Simulation summary

According to PBEsol+DMFT, AgCu2O4 (Imma, No. 74) (-1.5% biaxial strain in the (010) plane, other dimensions held) has an electronic heat capacity coefficient γ of 11.844 mJ/(mol K²).